DFT results

Compound	Space group	System	Functional	Remark	Energy of substitution [eV]
Cu$_3$CaSe$_3$	No. 148	Pb$_\text{Ca}$ defect, substitution level 1/4	r²SCAN+rVV10	doubtful: it includes the strain energy of another functional's geometry	3.47
IrCr$_3$	No. 223	Zn$_\text{Ir}$ defect, substitution level 1/8	optB88-vdW	doubtful: it includes the strain energy of another functional's geometry	0.92
ScMgSe$_2$	No. 160	P$_\text{Se}$ defect (site 1 of 2), substitution level 1/14	DFT-HSE06	-	0.48
CoRuY$_2$	No. 123	Rh$_\text{Co}$ defect, substitution level 1/8	DFT-PBEsol	-	-1.48